PBEsol gives Ni3CdN (space group Pm-3m, #221) a unit cell volume (Z = 1) of 54.74 Å³. PET-OMat-S+D3(BJ) (machine-learned potential) predicts that Na2Pb2Cl3I3 (space group P-4m2, #115) has a unit cell volume of 423.6 Å³, a number of formula units Z of 1 and a volume per atom of 42.36 Å³. MACE-MPA-0 (machine-learned potential) gives W4CuGa (space group I422, #97) a unit cell volume of 177.9 Å³ and a number of atoms in the cell of 12. r2SCAN predicts that LaC6 (space group R-3m, #166) has a unit cell volume (hexagonal axes, 21 atoms) of 233.5 Å³ and a volume per atom of 11.12 Å³. PBEsol gives Ba3SnTi2O9 (space group P4/mmm) a unit cell volume of 196.4 Å³, a number of formula units Z of 1 and a volume per atom of 13.10 Å³. r2SCAN+D3(BJ) gives Sb4TeSe5 (space group Cm) a unit cell volume of 561.2 Å³ and a number of atoms in the cell of 20. PBE+U gives Ba2Eu2Al5 (space group P63/mmc) a unit cell volume (Z = 2) of 530.1 Å³. LDA gives HfAuZn2 (space group F-43m, #216) a unit cell volume of 253.6 Å³, a number of formula units Z of 4 and a volume per atom of 15.85 Å³. r2SCAN predicts that Sr2BN2Br (space group R-3m, #166) has a unit cell volume (hexagonal axes, Z = 3) of 391.1 Å³. PBEsol gives Sc3Co6AlIn2 (space group C2/m, #12) a unit cell volume (Z = 2) of 331.8 Å³ and a volume per atom of 13.83 Å³. vdW-DF gives TiWO5 (space group Cc, #9) a unit cell volume (Z = 4) of 335.8 Å³. MACE-MPA-0 (machine-learned potential) gives CdHgS2 (space group R3m, #160) a unit cell volume (hexagonal axes) of 641.6 Å³ and a number of formula units Z of 6. HSE06+D3 gives CsLa2I4Br (space group I4/mcm) a unit cell volume (Z = 4) of 1149 Å³ and a volume per atom of 35.90 Å³. rVV10 gives ordered BiSI0.75Cl0.25 (space group Cm, #8) a unit cell volume of 779.3 Å³, a number of atoms in the cell of 24 and a volume per atom of 32.47 Å³. r2SCAN predicts that K2NaVF6 (space group Fm-3m, #225) has a unit cell volume (40 atoms) of 569.6 Å³. PBEsol gives ScGeO (space group P4/nmm, #129) a unit cell volume (6 atoms) of 92.10 Å³ and a volume per atom of 15.35 Å³. MACE-MPA-0 (machine-learned potential) gives Ca3SiO (space group Imma) a unit cell volume of 431.0 Å³, a number of formula units Z of 4 and a volume per atom of 21.55 Å³. r2SCAN predicts that Ba3Nb2ZrO9 (space group P-3m1, #164) has a unit cell volume of 212.0 Å³ and a number of atoms in the cell of 15. r2SCAN gives CuGaTeS (space group I212121) a unit cell volume (Z = 4) of 363.7 Å³. rigid-ion Morse (force field) gives Sr2GeO4 (space group I4/mmm) a unit cell volume (14 atoms) of 183.9 Å³ and a volume per atom of 13.14 Å³. HSE06 gives InSiAsO6 (space group P-31c, #163) a unit cell volume of 178.4 Å³, a number of atoms in the cell of 18 and a volume per atom of 9.910 Å³. r2SCAN predicts that In2CoNiSb2 (space group R3m, #160) has a unit cell volume (hexagonal axes, Z = 3) of 353.3 Å³. PBE gives γ-TiAl a unit cell volume (2 atoms) of 32.42 Å³ and a volume per atom of 16.21 Å³. PBE predicts that trigonal Se (space group P3121) has a unit cell volume of 88.91 Å³ and a number of atoms in the cell of 3.